DFT results

DFT (r2SCAN) predicts that CaLa2N2 (space group Immm) has a number of electrons outside the atoms per formula unit of 0.33. DFT (r2SCAN) predicts that La4MgNi (space group F-43m) has a number of electrons outside the atoms per formula unit of 0.11. DFT (r2SCAN) predicts that Zr3Ni (space group P4/mmm) has a number of electrons outside the atoms per formula unit of 0.12. DFT (r2SCAN) predicts that Sc13Co2 (space group P-1) has a number of electrons outside the atoms per formula unit of 1.09. DFT (r2SCAN) predicts that Ba5Ca7 (space group Pmm2) has a number of electrons outside the atoms per formula unit of 0.30. DFT (r2SCAN) predicts that Sc6Ni2Ru (space group Immm) has a number of electrons outside the atoms per formula unit of 0.59. DFT (r2SCAN) predicts that Ba12Ag6Ga (space group Im-3) has a number of electrons outside the atoms per formula unit of 0.83. DFT (r2SCAN) predicts that Ca3OsN3 (space group P63/m) has a number of electrons outside the atoms per formula unit of 0.07.